Computed values

| Formula | Symmetry | Method | Result |
|---|---|---|---|
| CuIn2Ge2N5 | Pmmm, orthorhombic | r2SCAN | unit cell volume 130.0 Å³; number of atoms in the cell 10; volume per atom 13.00 Å³ |
| Nb2Mo2CN3 | P2/m, monoclinic | SevenNet-0 (machine-learned potential) | unit cell volume 86.10 Å³; number of atoms in the cell 8 |
| CdPo | F-43m, cubic | HSE06 | unit cell volume 308.4 Å³; number of atoms in the cell 8 |
| Bi5F | I-4m2, tetragonal | r²SCAN+rVV10 | unit cell volume 352.1 Å³; number of formula units Z 2 |